Calculated properties

We ran DFT (r2SCAN) on PtNiMo2 [Pmmn] and found that its energy above the ground-state hull is 19 meV atom⁻¹, its cohesive energy per atom is 5.57 eV per atom, its DOS at EF is 0.78 per eV per atom, its band value of the electronic specific heat coefficient is 7.40 mJ/(mol K²), its crystal density is 13.15 g/cm³ and its SOC-corrected formation energy is -0.174 eV per atom.
When BaPd2Ga [Pmmn] is calculated with DFT (r2SCAN), the energy above the ground-state hull is 0.0 meV atom⁻¹, the cohesive energy per atom is 4.00 eV per atom, the DOS at EF is 0.33 per eV per atom, the band value of the electronic specific heat coefficient is 3.08 mJ/(mol K²) and the crystal density is 7.37 g/cm³.
When Ru5Nb2B2Sb [P4/mbm] is calculated with DFT (r2SCAN), the energy above the ground-state hull is 0.0 meV atom⁻¹, the cohesive energy per atom is 6.39 eV per atom, the DOS at EF is 0.19 per eV per atom, the band value of the electronic specific heat coefficient is 4.6 mJ/(mol K²), the crystal density is 10.39 g/cm³ and the SOC-corrected formation energy is -0.458 eV per atom.
When PtKO3 [R-3] is calculated with DFT (r2SCAN), the energy above the ground-state hull is 49 meV atom⁻¹, the cohesive energy per atom is 3.95 eV per atom, the DOS at EF is 0.07 per eV per atom, the band value of the electronic specific heat coefficient is 0.85 mJ/(mol K²), the crystal density is 6.31 g/cm³ and the SOC-corrected formation energy is -0.967 eV per atom.
When BiRhCa [Pnma] is calculated with DFT (r2SCAN), the energy above the ground-state hull is 21 meV atom⁻¹, the cohesive energy per atom is 3.92 eV per atom, the DOS at EF is 0.51 per eV per atom, the band value of the electronic specific heat coefficient is 3.60 mJ/(mol K²), the crystal density is 8.43 g/cm³ and the SOC-corrected formation energy is -0.609 eV per atom.
We ran DFT (r2SCAN) on HfMnAl [Imma] and found that its energy above the ground-state hull is 1 meV atom⁻¹, its cohesive energy per atom is 4.78 eV per atom, its DOS at EF is 0.72 per eV per atom, its band value of the electronic specific heat coefficient is 5.10 mJ/(mol K²), its crystal density is 8.64 g/cm³ and its SOC-corrected formation energy is -0.393 eV per atom.
We ran r2SCAN+rVV10 on LiLa2Te4 [P21/m] and found that its energy above the ground-state hull is 59 meV atom⁻¹, its cohesive energy per atom is 4.44 eV per atom, its DOS at EF is 0.10 per eV per atom, its band value of the electronic specific heat coefficient is 1.68 mJ/(mol K²), its crystal density is 6.14 g/cm³ and its SOC-corrected formation energy is -1.567 eV per atom.
We ran DFT (r2SCAN) on Ga2ZnAgSr [I-4m2] and found that its energy above the ground-state hull is 22 meV atom⁻¹, its cohesive energy per atom is 2.73 eV per atom, its DOS at EF is 0.44 per eV per atom, its band value of the electronic specific heat coefficient is 5.15 mJ/(mol K²) and its crystal density is 6.32 g/cm³.
We ran r2SCAN+rVV10 on PdGe2Te4 [R-3m] and found that its energy above the ground-state hull is 10 meV atom⁻¹, its cohesive energy per atom is 3.40 eV per atom, its DOS at EF is 0.43 per eV per atom, its band value of the electronic specific heat coefficient is 7.14 mJ/(mol K²), its crystal density is 6.81 g/cm³ and its SOC-corrected formation energy is -0.174 eV per atom.
We ran DFT (r2SCAN) on NbNiRuZn [I-4m2] and found that its energy above the ground-state hull is 42 meV atom⁻¹, its cohesive energy per atom is 4.98 eV per atom, its DOS at EF is 0.37 per eV per atom, its band value of the electronic specific heat coefficient is 3.44 mJ/(mol K²) and its crystal density is 9.58 g/cm³.
We ran DFT (r2SCAN) on CuNiSrSi [P6_3mc] and found that its energy above the ground-state hull is 3 meV atom⁻¹, its cohesive energy per atom is 4.17 eV per atom, its DOS at EF is 0.40 per eV per atom, its band value of the electronic specific heat coefficient is 3.76 mJ/(mol K²) and its crystal density is 5.23 g/cm³.
We ran DFT (r2SCAN) on AuPd2Se3 [P-3m1] and found that its energy above the ground-state hull is 47 meV atom⁻¹, its cohesive energy per atom is 3.46 eV per atom, its DOS at EF is 0.27 per eV per atom, its band value of the electronic specific heat coefficient is 3.84 mJ/(mol K²), its crystal density is 8.95 g/cm³ and its SOC-corrected formation energy is -0.247 eV per atom.
When V2NbTi2B6 [Cmmm] is calculated with DFT (r2SCAN), the energy above the ground-state hull is 64 meV atom⁻¹, the cohesive energy per atom is 6.56 eV per atom, the DOS at EF is 0.24 per eV per atom, the band value of the electronic specific heat coefficient is 6.1 mJ/(mol K²) and the crystal density is 5.59 g/cm³.
We ran DFT (r2SCAN) on AuRh2Y6 [Immm] and found that its energy above the ground-state hull is 48 meV atom⁻¹, its cohesive energy per atom is 4.97 eV per atom, its DOS at EF is 0.94 per eV per atom, its band value of the electronic specific heat coefficient is 20.07 mJ/(mol K²), its crystal density is 6.84 g/cm³ and its SOC-corrected formation energy is -0.640 eV per atom.
We ran DFT (r2SCAN) on Sc4Sn3 [I-43d] and found that its energy above the ground-state hull is 13 meV atom⁻¹, its cohesive energy per atom is 4.42 eV per atom, its DOS at EF is 0.18 per eV per atom, its band value of the electronic specific heat coefficient is 2.94 mJ/(mol K²), its crystal density is 5.32 g/cm³ and its SOC-corrected formation energy is -0.725 eV per atom.
When Gd2YNi3Al3 [Amm2] is calculated with DFT (r2SCAN), the energy above the ground-state hull is 6 meV atom⁻¹, the cohesive energy per atom is 4.66 eV per atom, the DOS at EF is 0.63 per eV per atom, the band value of the electronic specific heat coefficient is 13.41 mJ/(mol K²) and the crystal density is 6.70 g/cm³.
When Y6RuIr5 [Immm] is calculated with DFT (r2SCAN), the energy above the ground-state hull is 10 meV atom⁻¹, the cohesive energy per atom is 6.34 eV per atom, the DOS at EF is 0.30 per eV per atom, the band value of the electronic specific heat coefficient is 8.6 mJ/(mol K²), the crystal density is 11.13 g/cm³ and the SOC-corrected formation energy is -0.765 eV per atom.
We ran DFT (r2SCAN) on NpCdRb2O6 [Fm-3m] and found that its energy above the ground-state hull is 105 meV atom⁻¹, its cohesive energy per atom is 4.44 eV per atom, its DOS at EF is 0.46 per eV per atom, its band value of the electronic specific heat coefficient is 10.8 mJ/(mol K²), its crystal density is 6.55 g/cm³ and its SOC-corrected formation energy is -2.106 eV per atom.
When VAuBaTe3 [P2_1/m] is calculated with r2SCAN+rVV10, the energy above the ground-state hull is 93 meV atom⁻¹, the cohesive energy per atom is 3.97 eV per atom, the DOS at EF is 0.36 per eV per atom, the band value of the electronic specific heat coefficient is 5.04 mJ/(mol K²), the crystal density is 7.20 g/cm³ and the SOC-corrected formation energy is -0.880 eV per atom.
We ran DFT (r2SCAN) on AgY [Pnma] and found that its energy above the ground-state hull is 21 meV atom⁻¹, its cohesive energy per atom is 3.80 eV per atom, its DOS at EF is 0.77 per eV per atom, its band value of the electronic specific heat coefficient is 3.64 mJ/(mol K²) and its crystal density is 6.61 g/cm³.
When InZn3Zr12 [P4/mmm] is calculated with DFT (r2SCAN), the energy above the ground-state hull is 28 meV atom⁻¹, the cohesive energy per atom is 4.86 eV per atom, the DOS at EF is 0.81 per eV per atom, the band value of the electronic specific heat coefficient is 30.6 mJ/(mol K²) and the crystal density is 6.97 g/cm³.
When Pd4Ti3Si4 [Immm] is calculated with DFT (r2SCAN), the energy above the ground-state hull is 74 meV atom⁻¹, the cohesive energy per atom is 5.20 eV per atom, the DOS at EF is 0.29 per eV per atom, the band value of the electronic specific heat coefficient is 7.5 mJ/(mol K²) and the crystal density is 6.86 g/cm³.
We ran DFT (r2SCAN) on CoFe4V5 [P4/mmm] and found that its energy above the ground-state hull is 78 meV atom⁻¹, its cohesive energy per atom is 4.74 eV per atom, its DOS at EF is 0.84 per eV per atom, its band value of the electronic specific heat coefficient is 19.9 mJ/(mol K²) and its crystal density is 7.18 g/cm³.
When Ca5Hg3 [I4/mcm] is calculated with DFT (r2SCAN), the energy above the ground-state hull is 8 meV atom⁻¹, the cohesive energy per atom is 1.96 eV per atom, the DOS at EF is 0.80 per eV per atom, the band value of the electronic specific heat coefficient is 15.04 mJ/(mol K²), the crystal density is 5.43 g/cm³ and the SOC-corrected formation energy is -0.539 eV per atom. In experiments on Ca5Hg3 (I4/mcm), the formation enthalpy is -360 kJ/mol (298 K, Knudsen effusion mass spectrometry).
When Cr3YBa2O8 [P4/mmm] is calculated with r2SCAN+U, the energy above the ground-state hull is 80 meV atom⁻¹, the DOS at EF is 0.12 per eV per atom, the band value of the electronic specific heat coefficient is 3.9 mJ/(mol K²) and the crystal density is 6.08 g/cm³.
When Pt9V2Nb [P4/mmm] is calculated with DFT (r2SCAN), the energy above the ground-state hull is 20 meV atom⁻¹, the cohesive energy per atom is 6.15 eV per atom, the DOS at EF is 0.54 per eV per atom, the band value of the electronic specific heat coefficient is 15.4 mJ/(mol K²), the crystal density is 17.79 g/cm³ and the SOC-corrected formation energy is -0.552 eV per atom.
When TlAg2RuBr8 [P2/m] is calculated with r2SCAN+rVV10, the energy above the ground-state hull is 1 meV atom⁻¹, the cohesive energy per atom is 2.75 eV per atom, the DOS at EF is 0.27 per eV per atom, the band value of the electronic specific heat coefficient is 7.6 mJ/(mol K²), the crystal density is 5.83 g/cm³ and the SOC-corrected formation energy is -0.472 eV per atom.
When Ni9ZrHf2 [P4/mmm] is calculated with DFT (r2SCAN), the energy above the ground-state hull is 39 meV atom⁻¹, the cohesive energy per atom is 5.47 eV per atom, the DOS at EF is 0.18 per eV per atom, the band value of the electronic specific heat coefficient is 5.3 mJ/(mol K²), the crystal density is 10.65 g/cm³ and the SOC-corrected formation energy is -0.448 eV per atom.
When In3Pd12Cr [P4/mmm] is calculated with DFT (r2SCAN), the energy above the ground-state hull is 21 meV atom⁻¹, the cohesive energy per atom is 4.14 eV per atom, the DOS at EF is 0.73 per eV per atom, the band value of the electronic specific heat coefficient is 27.7 mJ/(mol K²) and the crystal density is 11.09 g/cm³.
When CaMg3Pt [P21/m] is calculated with DFT (r2SCAN), the energy above the ground-state hull is 70 meV atom⁻¹, the cohesive energy per atom is 3.06 eV per atom, the DOS at EF is 0.44 per eV per atom, the band value of the electronic specific heat coefficient is 5.20 mJ/(mol K²), the crystal density is 4.45 g/cm³ and the SOC-corrected formation energy is -0.469 eV per atom.
When Rh6TiGe [P4/mmm] is calculated with DFT (r2SCAN), the energy above the ground-state hull is 42 meV atom⁻¹, the cohesive energy per atom is 5.63 eV per atom, the DOS at EF is 0.55 per eV per atom, the band value of the electronic specific heat coefficient is 10.32 mJ/(mol K²) and the crystal density is 11.03 g/cm³.
We ran DFT (r2SCAN) on Hf2Pd [Fd-3m] and found that its energy above the ground-state hull is 68 meV atom⁻¹, its cohesive energy per atom is 6.05 eV per atom, its DOS at EF is 1.04 per eV per atom, its band value of the electronic specific heat coefficient is 7.32 mJ/(mol K²), its crystal density is 12.88 g/cm³ and its SOC-corrected formation energy is -0.451 eV per atom.